Task: estimate the r2SCAN+rVV10 result for Ba2AuAs3 (Fmmm).
Answer: per-atom electron population of the occupied As(4p) states 4.1 and occupied As 4p band center relative to the Fermi level -2.77 eV

Task: estimate the r2SCAN+rVV10 result for Cs3Na3CdBr8 (R-3m).
Answer: mean atomic volume 36 Å³/atom

Task: estimate the HSE12s result for a (110) slab of VWFe₂ (approx. thickness 8 Å, Ru instead of the outermost Fe).
Answer: computed bandgap energy 0.0 eV

Q: What does r2SCAN+rVV10 give for Ag₂ZrBr₆ (R-3, rhombohedral)?
A: The hull distance is 6 meV atom⁻¹, the cohesive energy Ec is 3.42 eV atom⁻¹ and the ρ_calc is 5.13 g/cm3.